Simulation summary

Y<sub>4</sub>Se<sub>3</sub>SCl<sub>4</sub> (Fmm2, no. 42) was studied in r2SCAN+D3(BJ)-ATM, where its unit cell volume (Z = 4) equals 1356 Å³.

SrPd2As2 (I4/mmm) was studied in r²SCAN, where its unit cell volume equals 198.8 Å³, its number of formula units Z equals 2 and its volume per atom equals 19.88 Å³.